DFT results

When Mg2Ni3O8 [P63mc] is calculated with r2SCAN+U shifted to the HSE06 gap, the calculated onset–gap separation (E_onset − E_gap) is 0.23 eV, the direct absorption edge (α = 10 μm⁻¹) is 2.59 eV, the direct optical absorption coefficient α at λ = 589 nm is 0.00 per μm and the maximum theoretical PV efficiency for a 0.5-micrometer-thick absorber (direct absorption only) is 14.6 %.

We ran r2SCAN meta-GGA on Fe-Ni-Hf glass (38 at.% Ni and 16 at.% Hf, balance Fe) (remark: a learned potential made the glass; this method failed its lab check) and found that its phonon thermal conductivity at 300 K is 0.66 W/(m K).

We ran r2SCAN+U and HSE06 on CoZrF6 [R-3m] and found that its frequency of the strongest IR mode is 514 cm^-1, its absolute infrared intensity of the most intense band is 1609 km/mol, its sum of IR intensities is 3053 km/mol and its highest infrared-active longitudinal optical mode frequency is 655 cm^-1.

When molybdenum trichloride (MoCl3) [P-31c] is calculated with r2SCAN+U+rVV10 and HSE06, the total (electronic + ionic) dielectric constant is 4.9.

We ran r2SCAN meta-GGA on NaTb(SO4)2·H2O [P3121] and found that its hole eff. mass (ab plane) is 6.8 m0.

We ran r2SCAN meta-GGA on MgMn5Se6 [C2/m] and found that its electron effective mass me* along the b direction is 0.71 m0, its electron effective mass along a direction 7° from [101] is 1.0 m0 and its electron effective mass along a direction 7° from [10−1] is 1.6 m0.

When cesium ruthenate (Cs2RuO4) [Pnma] is calculated with r2SCAN meta-GGA, the energy above the convex hull is 0.0 meV per atom, the cohesive energy is 4.22 eV per atom and the density is 4.51 g/cm^3.

We ran r2SCAN meta-GGA on Zr6ZnBi [Pm-3] and found that its average partial charge on zirconium by Bader partitioning is 0.49 e, its average partial charge on zinc by Bader partitioning is -1.37 e and its average partial charge on bismuth by Bader partitioning is -1.55 e.

When C13H11BrO2S [P-1] is calculated with HSE06 hybrid DFT, the calculated Eg^dir is 4.04 eV and the calculated band-gap energy (incl. SOC) is 4.04 eV.

We ran r2SCAN shifted to the HSE06 gap with spin–orbit coupling on KRaBiTeO6 [P4/nmm] and found that its refractive index at 589 nm (E ⊥ c) is 2.25 and its refractive index nc at 589 nm is 2.23.

We ran r2SCAN meta-GGA on Ag5Au4Ge [P4/mmm] and found that its K0 is 116 GPa.

We ran r2SCAN with spin–orbit coupling on holes in Sr4Bi2S [Cmce] (remark: The undoped crystal's own electrons and holes change the coefficient by 10 μV/K or more up to 10¹⁸ per cm³ at 900 K, and the second set's often at heavier doping and lower temperature too. Those values hang on the gap, and on giving electrons and holes the same relaxation time. r2SCAN usually makes a gap too narrow. HSE06 gives these bands a gap of 0.62 eV) and found that its Seebeck coefficient at 300 K and a carrier concentration of 1e+18 cm⁻³ is 362 μV K⁻¹, its Seebeck coefficient at 300 K and a carrier concentration of 1e+19 cm⁻³ is 186 μV K⁻¹, its Seebeck coefficient at 300 K and a carrier concentration of 1e+20 cm⁻³ is 85 μV K⁻¹ and its Seebeck coefficient at 300 K and a carrier concentration of 1e+21 cm⁻³ is 32 μV K⁻¹.

We ran r2SCAN meta-GGA on LiGdSe2 [R-3m] and found that its EFG tensor eigenvalue Vzz for Li is 0.013 ×10²¹ V/m², its EFG asymmetry parameter η at the Li site is 0.00, its magnitude of e²qQ/h at the Li site is 0.012 MHz, its Li NQR frequency ν_NQR (highest line) is 0.006 MHz, its EFG tensor eigenvalue Vzz for Gd is 1.50 ×10²¹ V/m² and its EFG asymmetry parameter η at the Gd site is 0.02.

We ran r2SCAN meta-GGA on Sr6GeO8 [Fm-3m] and found that its effective LO phonon energy ħω_LO is 60 meV.

When LiNi6O7 [C2/m] (double counting: following, bands: r2scan, kelvin: 600) is calculated with r2SCAN+DMFT at 600 K, the sensitivity of the electrical resistivity to a factor-of-ten decrease in the assumed scattering rate is 6 % and the paramagnetic DMFT electronic thermal conductivity at 600 K is 2.7 W/(m K).

We ran r2SCAN meta-GGA on CuGaAl [P42/mmc] and found that its L* is 82, its redness (a*) is -5, its yellowness (b*) is -9 and its CIELAB chroma C* is 10.

When Mn2TeSe3 [Pm] is calculated with r2SCAN+rVV10, the single-crystal elastic constant C46 is -6.7 GPa.

When SrMnF4 [I41/a] is calculated with r2SCAN+U, the ⟨μ_spin(Mn)⟩ including induced moments is 5 Bohr magnetons.

When Rb2AgNbSe4 [Fddd] is calculated with r2SCAN and r2SCAN+rVV10, the highest infrared-active longitudinal optical mode frequency is 325 cm^-1.

When ScRe2 (0001) [P63/mmc] (terminated by half a plane of Re, with Sc beneath) is calculated with r2SCAN meta-GGA, the shift of the outer Re atoms toward the vacuum, relative to the slab midplane is -0.28 Å.

We ran DFT (PBEsol) on yttrium disilicide (YSi2) [C2/m] and found that its K0 is 96 GPa.

We ran r2SCAN+U on InAlCrF6 [C2] and found that its gravimetric heat capacity at constant volume (298 K) is 0.605 J/(g K).

When Ca2CrVO6 [P21/c] is calculated with r2SCAN+U shifted to the HSE06 gap, the calculated onset–gap separation (E_onset − E_gap) is 0.42 eV, the direct absorption edge (α = 10 μm⁻¹) is 2.64 eV, the direct optical absorption coefficient α at λ = 589 nm is 0.00 per μm and the maximum theoretical PV efficiency for a 0.5-micrometer-thick absorber (direct absorption only) is 11.5 %.

When CaAg2NpCl8 [P2/m] is calculated with r2SCAN+rVV10, the absolute local spin moment on Np including SOC is 2.74 Bohr magnetons.